Computed values

DFT (r2SCAN) predicts that ZrPtSn (Pnma, #62) has a density of 11.33 g/cm³, an energy above the convex hull of competing phases of 344 meV atom⁻¹, a cohesive energy per atom of 5.66 eV per atom and a D(E_F) of 0.10 per eV per atom.
DFT (r2SCAN) gives CaAc2HfS6 (P21/c) a density of 5.66 g/cm³, an energy above the convex hull of competing phases of -8 meV atom⁻¹ and a cohesive energy per atom of 5.65 eV per atom.
DFT (r2SCAN) gives TiO(SeO4) (Pnma) a density of 3.29 g/cm³, an energy above the convex hull of competing phases of 38 meV atom⁻¹ and a cohesive energy per atom of 4.79 eV per atom.
r2SCAN+rVV10 predicts that HfBr₄ (P2/c, #13) has a density of 5.21 g/cm³, an energy above the convex hull of competing phases of -382 meV atom⁻¹ and a cohesive energy per atom of 4.09 eV per atom. Experimentally, HfBr4 (Pa-3) has a cohesive energy of 3.92 eV per atom (heats of formation). Experimentally, HfBr4 (cubic, Pa-3) has a density of 4.9 g/cm³ (298 K).
DFT (r2SCAN) gives PbZrS₃ (Pnma, #62) a density of 5.32 g/cm³, an energy above the convex hull of competing phases of -17 meV atom⁻¹ and a cohesive energy per atom of 4.83 eV per atom.
r2SCAN+rVV10 gives LiBaMn₃N₃ (P4/nmm, #129) a density of 5.72 g/cm³ and a cohesive energy per atom of 4.25 eV per atom.
DFT (r2SCAN) gives Cu₉O₂(PO₄)₄(OH)₂ (P1̄, #2) a density of 4.49 g/cm³, an energy above the convex hull of competing phases of -13 meV atom⁻¹ and a cohesive energy per atom of 4.62 eV per atom.
r2SCAN+U predicts that Li₃V₅O₈ (P2, #3) has a density of 4.57 g/cm³ and an energy above the convex hull of competing phases of 5 meV atom⁻¹.
rev-vdW-DF2 predicts that PbBiO (P2₁/m, #11) has a density of 8.47 g/cm³ and an energy above the convex hull of competing phases of 52 meV atom⁻¹.
r2SCAN+D3 gives (BrCl)(ICl) (Aem2, #39) a density of 3.65 g/cm³.
DFT (r2SCAN) predicts that La₃Pt₄Ge₄ (Imm2, #44) has a density of 10.33 g/cm³, an energy above the convex hull of competing phases of 106 meV atom⁻¹, a cohesive energy per atom of 5.58 eV per atom and a D(E_F) of 0.66 per eV per atom.
DFT (r2SCAN) gives V₂HO (R3̄m, #166) a density of 5.92 g/cm³, a cohesive energy per atom of 4.80 eV per atom and a D(E_F) of 0.47 per eV per atom.
DFT (PBEsol) gives Ni₂C (I4/mcm, #140) a density of 8.478 g/cm³, a mean nearest-neighbor separation of 2.064 Å, a cell length a of 4.719 Å, a lattice constant c of 4.552 Å and an average distance from the C site to its 10 nearest neighbors of 2.106 Å.
DFT (r2SCAN) gives Li₂LaCu₄ (I4/mmm, #139) a density of 6.04 g/cm³, an energy above the convex hull of competing phases of 35 meV atom⁻¹, a cohesive energy per atom of 3.31 eV per atom and a D(E_F) of 0.58 per eV per atom.
r2SCAN+D4 gives (N2S3)(AsF6)2 (P1) a density of 2.71 g/cm³.
r2SCAN+U gives Sr₃MnO₅ (P4/mmm, #123) a density of 5.30 g/cm³ and an energy above the convex hull of competing phases of 5 meV atom⁻¹.
DFT (r2SCAN) gives MnCoNi2 (P4/mmm) a density of 8.41 g/cm³, a cohesive energy per atom of 4.44 eV per atom and a D(E_F) of 0.499 per eV per atom.
optB86b-vdW predicts that Ta2PdS6 (C2/m) has a density of 6.30 g/cm³, an energy above the convex hull of competing phases of -23 meV atom⁻¹ and a D(E_F) of 0.14 per eV per atom.
DFT (r2SCAN) gives BaZnSi₂O₆ (C2/c, #15) a density of 4.74 g/cm³, an energy above the convex hull of competing phases of 58 meV atom⁻¹ and a cohesive energy per atom of 5.81 eV per atom.
DFT (r2SCAN) gives Hf₂Zn (I4/mmm, #139) a density of 11.98 g/cm³, an energy above the convex hull of competing phases of -14 meV atom⁻¹, a cohesive energy per atom of 4.93 eV per atom and a D(E_F) of 0.67 per eV per atom.
DFT (PBEsol) gives NaReO₃ (Pm3̄m, #221) a density of 7.56 g/cm³ and a D(E_F) of 0.30 per eV per atom.
DFT (r2SCAN) predicts that SrRh₃Sn₂ (P6/mmm, #191) has a density of 8.61 g/cm³, a cohesive energy per atom of 4.71 eV per atom and a D(E_F) of 0.331 per eV per atom.
r2SCAN+U predicts that NaFe₂O₃ (Cm, #8) has a density of 4.82 g/cm³, an energy above the convex hull of competing phases of 52 meV atom⁻¹ and a D(E_F) of 0.37 per eV per atom.
DFT (r2SCAN) gives Heusler LiIrGa₂ a density of 10.27 g/cm³, a cohesive energy per atom of 4.13 eV per atom and a D(E_F) of 0.36 per eV per atom.